Computed values

According to r2SCAN, HgMgS₂ (I4̄2d, No. 122) (remark: signs depend on the cell's orientation) has a second-order nonlinear coefficient d14 of 20.6 pm/V.
According to r2SCAN, Y2Si(PO4)2(P2O7) (P21212) (remark: signs depend on the cell's orientation) has a second-order nonlinear coefficient d14 of 0.20 pm/V.
According to r2SCAN, AgGaTeS (Cc) (remark: signs depend on the cell's orientation) has a second-order nonlinear coefficient d32 of 63.0 pm/V, a second-order nonlinear coefficient d31 of -58.2 pm/V, a second-order nonlinear coefficient d13 of -37.1 pm/V, a second-order nonlinear coefficient d12 of -15.8 pm/V, a second-order nonlinear coefficient d11 of -11.3 pm/V and a second-order nonlinear coefficient d33 of 5.81 pm/V.
At the r2SCAN level, GeO₆TeZn (P312, No. 149) (remark: signs depend on the cell's orientation) shows a second-order nonlinear coefficient d22 of -1.19 pm/V.
At the r2SCAN level, InTaF6 (P1) (remark: signs depend on the cell's orientation) shows a second-order nonlinear coefficient d13 of -0.05 pm/V, a second-order nonlinear coefficient d23 of 0.03 pm/V, a second-order nonlinear coefficient d11 of 0.02 pm/V and a second-order nonlinear coefficient d14 of 0.00 pm/V.
According to r2SCAN, defect chalcopyrite mercury gallium selenide (I4̄, No. 82) (remark: signs depend on the cell's orientation) has a second-order nonlinear coefficient d14 of 52.4 pm/V and a second-order nonlinear coefficient d31 of -11.3 pm/V.
At the r2SCAN level, RhSnTi (Cm, No. 8) (remark: signs depend on the cell's orientation) shows a second-order nonlinear coefficient d33 of -365 pm/V, a second-order nonlinear coefficient d11 of -125 pm/V, a second-order nonlinear coefficient d32 of -122 pm/V, a second-order nonlinear coefficient d12 of -31.7 pm/V, a second-order nonlinear coefficient d13 of -23.4 pm/V and a second-order nonlinear coefficient d31 of -13.8 pm/V.
According to r2SCAN, Ga₂PSb (I4̄2d, No. 122) (remark: signs depend on the cell's orientation) has a second-order nonlinear coefficient d14 of -105 pm/V.
At the r2SCAN level, Ba₄P₂Pd (I4̄2d, No. 122) (remark: signs depend on the cell's orientation) shows a second-order nonlinear coefficient d14 of 27.3 pm/V.
According to r2SCAN, As₂InO₈Sc (I4̄m2, No. 119) (remark: signs depend on the cell's orientation) has a second-order nonlinear coefficient d31 of 1.19 pm/V.
At the r2SCAN level, AlGaSeTe₃Zn (P1, No. 1) (remark: signs depend on the cell's orientation) shows a second-order nonlinear coefficient d13 of -3.69 pm/V, a second-order nonlinear coefficient d11 of -2.92 pm/V, a second-order nonlinear coefficient d16 of 2.67 pm/V and a second-order nonlinear coefficient d33 of -0.25 pm/V.
According to r2SCAN, digallium tritelluride (Imm2, No. 44) (remark: signs depend on the cell's orientation) has a second-order nonlinear coefficient d31 of -235 pm/V, a second-order nonlinear coefficient d33 of -97.0 pm/V and a second-order nonlinear coefficient d32 of 93.3 pm/V.
According to r2SCAN, CdSSeZn (P3m1, No. 156) (remark: signs depend on the cell's orientation) has a second-order nonlinear coefficient d33 of 35.3 pm/V, a second-order nonlinear coefficient d22 of 3.07 pm/V and a second-order nonlinear coefficient d31 of 1.05 pm/V.
At the r2SCAN level, Na₃OS₃V (Cmc2₁, No. 36) (remark: signs depend on the cell's orientation) shows a second-order nonlinear coefficient d31 of 6.48 pm/V, a second-order nonlinear coefficient d32 of 4.27 pm/V and a second-order nonlinear coefficient d33 of -2.21 pm/V.
At the r2SCAN level, ClMg₂O₄P (Pna2₁, No. 33) (remark: signs depend on the cell's orientation) shows a second-order nonlinear coefficient d32 of 0.25 pm/V, a second-order nonlinear coefficient d31 of -0.16 pm/V and a second-order nonlinear coefficient d33 of -0.02 pm/V.
According to r2SCAN, BaCa₂In₆O₁₂ (P6̄, No. 174) (remark: signs depend on the cell's orientation) has a second-order nonlinear coefficient d22 of -0.71 pm/V and a second-order nonlinear coefficient d11 of 0.16 pm/V.
At the r2SCAN level, GaPS₃Se (P1, No. 1) (remark: signs depend on the cell's orientation) shows a second-order nonlinear coefficient d14 of -23.0 pm/V, a second-order nonlinear coefficient d32 of 11.7 pm/V, a second-order nonlinear coefficient d31 of -11.5 pm/V, a second-order nonlinear coefficient d11 of -6.02 pm/V, a second-order nonlinear coefficient d23 of -4.67 pm/V and a second-order nonlinear coefficient d13 of -3.35 pm/V.
At the r2SCAN level, bismuthyl nitrate (Aem2, No. 39) (remark: signs depend on the cell's orientation) shows a second-order nonlinear coefficient d31 of 2.61 pm/V, a second-order nonlinear coefficient d32 of -1.69 pm/V and a second-order nonlinear coefficient d33 of -1.38 pm/V.
According to r2SCAN, As₄Be₂GeSi (I4̄, No. 82) (remark: signs depend on the cell's orientation) has a second-order nonlinear coefficient d14 of 42.9 pm/V and a second-order nonlinear coefficient d31 of -1.11 pm/V.
According to r2SCAN, Ta3AsP6O24 (R3) (remark: signs depend on the cell's orientation) has a second-order nonlinear coefficient d33 of 1.62 pm/V, a second-order nonlinear coefficient d22 of -0.93 pm/V, a second-order nonlinear coefficient d31 of -0.54 pm/V and a second-order nonlinear coefficient d11 of -0.15 pm/V.
According to r2SCAN, Mg₂SeTe (I4̄2d, No. 122) (remark: signs depend on the cell's orientation) has a second-order nonlinear coefficient d14 of -6.19 pm/V.
According to r2SCAN, STe₄Zn₅ (Imm2, No. 44) (remark: signs depend on the cell's orientation) has a second-order nonlinear coefficient d32 of 44.0 pm/V, a second-order nonlinear coefficient d31 of -37.1 pm/V and a second-order nonlinear coefficient d33 of 3.12 pm/V.
At the r2SCAN level, Ba₅OS₄ (I4, No. 79) (remark: signs depend on the cell's orientation) shows a second-order nonlinear coefficient d33 of 6.13 pm/V and a second-order nonlinear coefficient d31 of -0.52 pm/V.
At the r2SCAN level, B₃Cd₄O₁₀Y (Cm, No. 8) (remark: signs depend on the cell's orientation) shows a second-order nonlinear coefficient d12 of 2.38 pm/V, a second-order nonlinear coefficient d11 of -1.70 pm/V, a second-order nonlinear coefficient d32 of 1.63 pm/V, a second-order nonlinear coefficient d31 of -1.59 pm/V, a second-order nonlinear coefficient d13 of -1.11 pm/V and a second-order nonlinear coefficient d33 of -0.60 pm/V.
At the r2SCAN level, MgGeF4 (C2) (remark: signs depend on the cell's orientation) shows a second-order nonlinear coefficient d22 of -1.14 pm/V, a second-order nonlinear coefficient d16 of -0.29 pm/V, a second-order nonlinear coefficient d14 of 0.21 pm/V and a second-order nonlinear coefficient d23 of 0.12 pm/V.
At the r2SCAN level, BaBiClO₆Se₂ (Cmc2₁, No. 36) (remark: signs depend on the cell's orientation) shows a second-order nonlinear coefficient d33 of 6.56 pm/V, a second-order nonlinear coefficient d32 of -1.87 pm/V and a second-order nonlinear coefficient d31 of -1.64 pm/V.
At the r2SCAN level, LiInRh4O8 (F-43m) (remark: signs depend on the cell's orientation) shows a second-order nonlinear coefficient d14 of 17.0 pm/V.
According to r2SCAN, defect chalcopyrite zinc indium selenide (remark: signs depend on the cell's orientation) has a second-order nonlinear coefficient d14 of -39.5 pm/V and a second-order nonlinear coefficient d31 of -0.21 pm/V.
At the r2SCAN level, CdBeO2 (Pna21) (remark: signs depend on the cell's orientation) shows a second-order nonlinear coefficient d33 of -4.99 pm/V, a second-order nonlinear coefficient d31 of 4.84 pm/V and a second-order nonlinear coefficient d32 of 0.14 pm/V.
According to r2SCAN, 15R-SiC (R3m) (remark: signs depend on the cell's orientation) has a second-order nonlinear coefficient d33 of 9.82 pm/V, a second-order nonlinear coefficient d31 of -5.75 pm/V and a second-order nonlinear coefficient d22 of 1.61 pm/V.
At the r2SCAN level, SSeZn₂ (P4̄m2, No. 115) (remark: signs depend on the cell's orientation) shows a second-order nonlinear coefficient d31 of 15.0 pm/V.
At the r2SCAN level, O₆SnTiZr (P4₂nm, No. 102) (remark: signs depend on the cell's orientation) shows a second-order nonlinear coefficient d31 of 2.89 pm/V and a second-order nonlinear coefficient d33 of 1.35 pm/V.